First-principles data

B2Mn3Y (space group P6/mmm)
functional: r2SCAN
magnetisation μ0M: 1.07 T
spin polarisation at the Fermi level: -53 %

CoLa4Mg (space group C2/c)
functional: r2SCAN
magnetisation μ0M: 0.035 T
spin polarisation at the Fermi level: 10 %